DFT results

Formula	Space group	Method	Bulk modulus [GPa]
MnN3Y2	Immm, No. 71	DFT (r2SCAN)	174